Calculated properties

Compound & Symmetry & Case & Method & Result \\
\hline
hexagonal Sc$_{3}$Ru$_{3}$Ga$_{2}$B & No. 189 & - & r2SCAN meta-GGA & energy above hull 0.0 meV/atom; cohesive energy 5.46 eV/atom; states at Fermi level 0.38 per eV per atom; unenhanced Sommerfeld coefficient 8.10 mJ/(mol K²); density 7.25 g/cm³ \\
monoclinic silver nickel oxide (AgNiO$_{2}$) & No. 15 & (0 0 1) face, 7.4 Å film & PBEsol+DMFT & electronic heat capacity coefficient γ 18.584 mJ/(mol K²) \\
VGe & P213 & - & PBEsol+DMFT & electronic heat capacity coefficient γ 3.166 mJ/(mol K²) \\
BaFe2Si2N & I4/mmm & - & PBEsol+DMFT & electronic heat capacity coefficient γ 44.160 mJ/(mol K²) \\